DFT results

Compound, Space group, Functional, Negative of the reaction energy for N₂ uptake [eV per molecule]
Li1 Nd1 Sb2, P4/nmm, r2SCAN+rVV10, 0.57